First-principles data

Q: What does r2SCAN+U+rVV10 give for KCuVCl6 (C2)?
A: The mean Cu spin magnetic moment including the spin polarization it induces is 1 μ_B and the mean V spin magnetic moment including the spin polarization it induces is 2 μ_B.

Task: estimate the DFT (r2SCAN) result for Sc2Ir5InB2 (scandium iridium indium boride) (P4/mbm, tetragonal).
Answer: absorption cross section per particle volume (C_abs/V) for a small sphere immersed in water, 400 to 700 nm 11 μm²/μm³ and absorption cross section per particle volume (C_abs/V) for a small sphere immersed in water, 700 to 1350 nm 4.0 μm²/μm³

Task: estimate the hybrid DFT (HSE06) result for a Vac_Cs center in Cs2I4O11 (P21/c, monoclinic) (4e (0.12, 0.25, 0.06)).
Answer: trap level Et − Ev (+3/-1) 1.15 eV and trap depth Ec − Et (+3/-1) 3.18 eV

Task: estimate the hybrid DFT (HSE06) result for a nearest-neighbor Nb_Hf–C_O pair in baddeleyite-type HfO2.
Answer: metastable trap level Et − Ev (+2/+1) 2.74 eV, metastable trap depth Ec − Et (+2/+1) 2.94 eV, metastable trap level Et − Ev (+1/0) 2.75 eV, metastable trap depth Ec − Et (+1/0) 2.94 eV, metastable trap level Et − Ev (0/-1) 2.47 eV and metastable trap depth Ec − Et (0/-1) 3.22 eV

Task: estimate the r2SCAN+rVV10 result for Cs2B2S7 (C2/c).
Answer: E_form -0.80 eV atom⁻¹

Task: estimate the r2SCAN shifted to the HSE06 gap result for Li2CeP2 (lithium cerium phosphide) (P-3m1, trigonal).
Answer: long-wavelength index of refraction 3.21, high-frequency relative permittivity 10.3, refractive index at 589 nm 4.53, Δn (long-wavelength limit) 0.452, birefringence Δn at 589 nm 0.902 and direct absorption edge (α = 1 μm⁻¹) 1.85 eV

Task: estimate the r2SCAN+rVV10 result for the (010) surface of La6AsTe3S2 (C2/m) (ending in La2TeS over La2AsTe).
Answer: surface energy 1.03 J/m^2

Task: estimate the DFT (r2SCAN) result for CaMnFeThO6 (P21).
Answer: calculated density 6.78 g/cc and cohesive energy per atom 6.14 eV atom⁻¹

Q: What does DFT (r2SCAN) give for CuNb2O6 (Pbcn)?
A: The dν/dP of the highest-wavenumber mode is -0.6 cm-1/GPa, the mode gamma of the highest-energy phonon is -0.09 and the bulk modulus B is 129 GPa.

Task: estimate the DFT (r2SCAN) result for Hf4BN2 (R-3m, rhombohedral).
Answer: V/N 14.0 Å³/atom

Q: What does DFT (r2SCAN) give for Cs2TlInF6 (cesium thallium indium fluoride) (Fm-3m, cubic)?
A: The electron effective mass for density of states calculations is 2.3 m_0, the effective density of states in the conduction band at 300 K is 8.8e+19 per cm³, the splitting between the lowest and second-lowest conduction bands is 1.31 eV, the effective mass of holes is 1.3 m_0, the hole DOS effective mass is 3.6 m_0 and the effective density of states at the valence band edge at 300 K is 1.7e+20 per cm³.

Task: estimate the DFT (r2SCAN) result for Cs2SnAs2O6 (P-3m1, trigonal) (evaluated at temperature T = 300 K).
Answer: median MFP of heat-carrying phonons 8.0 nm, median phonon group velocity (heat-carrying modes) 2.2 km/s and median heat-carrier lifetime 3.2 ps

Q: What does DFT (r2SCAN) give for NiGa2S4 (nickel gallium sulfide) (C2, monoclinic) (evaluated at temperature T = 600 K)?
A: The upper cut-off frequency enclosing 50% of the integrated spectral thermal conductivity κ(ω) for 100 nm grains is 63 cm⁻¹ and the upper cut-off frequency enclosing 90% of the integrated spectral thermal conductivity κ(ω) for 100 nm grains is 129 cm⁻¹.

Q: What does DFT (r2SCAN) give for the Ru-Cu-Sn compound RuCuSn4 (I4/mcm, tetragonal)?
A: The avg. Bader vol. (Ru) is 18.8 Å³, the avg. Bader vol. (Cu) is 14.5 Å³ and the avg. Bader vol. (Sn) is 21.9 Å³.

Task: estimate the DFT (r2SCAN) result for La2Pd4AgP3 (lanthanum palladium silver phosphide) (P-4m2, tetragonal).
Answer: dNN(Pd–P) 2.33 angstrom, dNN(Pd–Ag) 2.58 angstrom and dNN(La–P) 3.24 angstrom

Q: What does r2SCAN+rVV10 give for R-3m Ba3As2O8(01-12) on R-3m SrCN2(01-12)?
A: The work of separation W_sep is 0.98 J/m^2, the shortest interfacial contact distance is 2.46 angstrom and the interface dipole (ID) is 0.03 eV.

Q: What does r2SCAN shifted to the HSE06 gap give for Sr2DyCu2GaO7 (Ima2, orthorhombic) (remark: 4f levels left out)?
A: The direct absorption edge (α = 1 μm⁻¹) is 3.50 eV, the computed energy difference ΔE (absorption onset minus band gap) is 0.71 eV, the direct absorption edge (α = 10 μm⁻¹) is 3.55 eV, the α at 589 nm (direct transitions only) is 0.00 per μm and the theoretical maximum power conversion efficiency of a 0.5 μm thick solar cell from direct absorption is 1.0 %.

Task: estimate the hybrid DFT (HSE06) result for a neutral Hg vacancy (site 3 of 3) in Hg3ZnSe2Te2 (R3m) (32-atom cell).
Answer: computed highest occupied to lowest unoccupied eigenvalue gap 0.000 eV

Task: estimate the DFT (r2SCAN) result for Sn2Ge2Te3 (R-3m).
Answer: calculated density 5.74 g/cc, signed distance to the hull of all other phases (positive above) 98 meV atom⁻¹, cohesive energy per atom 3.07 eV atom⁻¹ and D(EF) 0.12 per eV per atom

Q: What does DFT (r2SCAN) give for CsRb2NpF8 (cesium rubidium neptunium fluoride) (I-4m2, tetragonal)?
A: The electron effective mass for density of states calculations is 16 m_0, the effective density of states in the conduction band at 300 K is 1.5e+21 per cm³, the CB1–CB2 separation within the CBM spin channel is 0.35 eV, the separation between Ec↑ and Ec↓ is 1.33 eV, the hole DOS effective mass is 27 m_0 and the effective density of states at the valence band edge at 300 K is 3.6e+21 per cm³.

Task: estimate the DFT (r2SCAN) result for the Mn-Rh compound MnRh3 (Pm-3m, cubic).
Answer: imaginary part of the interband dielectric function at 3 eV 19 and imaginary part of the interband dielectric function at 5 eV 5.2

Q: What does r2SCAN+U give for SrMn3(CO3)4 (R32, rhombohedral)?
A: The energy offset ΔE to the next same-spin valence band is 0.01 eV.

Q: What does DFT (PBEsol) give for FeCSi (C2/m, monoclinic) (ferromagnetic order)?
A: The N(E) within ~0.4 eV of EF is 0.482 states/eV per atom, the electron spin polarization in an energy window around EF is -15.60 % and the largest atomic spin magnetic moment is 0.475 μ_B.

Task: estimate the rev-vdW-DF2 result for KAgZn3O4 (potassium silver zinc oxide) (Cm, monoclinic) (+2.4% isotropic strain within the (010) plane).
Answer: computed band gap 0.20 eV

Task: estimate the DFT (r2SCAN) result for the Pt-Au-In compound Pt2AuIn4 (R-3m, rhombohedral).
Answer: unscreened Drude plasma frequency ħω_p 6.46 eV, smallest principal value of unscreened ħω_p 5.65 eV, lowest-energy plasmon 10.20 eV, plasmonic quality factor −ε1/ε2 at 633 nm 0.91, solar energy absorption of an opaque layer 29 % and luminous transmittance of a 10 nm thick film 36 %

Task: estimate the DFT (r2SCAN) result for Zr3TaC4 (zirconium tantalum carbide) (Pm-3m, cubic).
Answer: density of states at the Fermi level with spin-orbit coupling 0.20 per eV per atom and E_coh (SOC) 7.77 eV atom⁻¹

Q: What does HSE12s give for the Sc-Rh-Co-Cd compound ScRhCoCd (Imm2, orthorhombic)?
A: The net magnetic moment μ is 0.39 Bohr magnetons per atom.

Q: What does derived from AMSET without the carriers' screening of phonons (r2SCAN's bands fitted to HSE06's, with spin-orbit coupling), and from the phonons' Boltzmann equation (r2SCAN) give for rock-salt YN (Fm-3m, cubic)?
A: The peak n-type ZT at 600 K with the lattice thermal conductivity scaled from 300 K is 0.079.

Task: estimate the PBEsol+D3(BJ) result for HgGeS (P3m1, trigonal).
Answer: N(E) within ~0.2 eV of EF 0.203 states/eV per atom and average Fermi velocity 6.867 10⁵ m/s

Q: What does r2SCAN, intrinsic part, bands filled at 300 K give for Na2AuZn (C2/m)?
A: The r²SCAN intrinsic SHC for a spin current polarized along its flow direction is 106 ħ/e S/cm and the spin Hall conductivity (r2SCAN) is 50 ħ/e S/cm.

Task: estimate the DFT (r2SCAN) result for Li4MnU3Se8 (R-3m).
Answer: net magnetic moment μ 0.19 Bohr magnetons per atom

Q: What does r2SCAN+rVV10 give for Ba2UTe4 (barium uranium telluride) (Pbam, orthorhombic)?
A: The maximum sphere-projected spin moment is 2.18 μ_B, the average spin splitting within 1 eV below the valence band maximum is 0.012 eV, the avg. spin splitting (CBM to CBM + 1 eV) is 0.002 eV and the energy of the lowest competing magnetic order relative to the lowest altermagnetic order is 1.2 meV per magnetic atom.